Computed values

C2H5ClN4 (space group P21/c) by r2SCAN+rVV10 -> effective hole mass parallel to b 2.3 m_e, hole effective mass at 19° from [101] 6.6 m_e
Y3Li4SbSe8 (space group R-3m) by r2SCAN -> hole eff. mass (ab plane) 0.51 m_e, mh* along c 0.93 m_e
YS2H2Cl (space group P21/m) by r2SCAN+rVV10 -> effective hole mass parallel to b 0.47 m_e, hole mass 4° off the c-axis 2.4 m_e, mh at 4° to the (100) plane normal 12 m_e
C7H10N6O8 (space group C2/c) by r2SCAN+rVV10 -> hole effective mass at 21° from [101] 3.3 m_e, effective hole mass parallel to b 9.7 m_e, hole mass 23° off the c-axis 47 m_e
Ag2NaK3H6 (space group P-3m1) by r2SCAN -> hole eff. mass (ab plane) 1.3 m_e, mh* along c 5.8 m_e
AgNa2AsO4 (space group Pmn21) by r2SCAN -> hole effective mass along a 2.4 m_e, effective hole mass parallel to b 8.4 m_e, mh* along c 9.8 m_e
C9H10HoNO9 (space group P-1) by r2SCAN+rVV10 -> hole effective mass at 19° from [110] 40 m_e, hole effective mass at 10° from [1−10] 47 m_e
CoTl3Br5 (space group I4/mcm) by r2SCAN+U+rVV10 -> hole eff. mass (ab plane) 1.2 m_e, mh* along c 6.8 m_e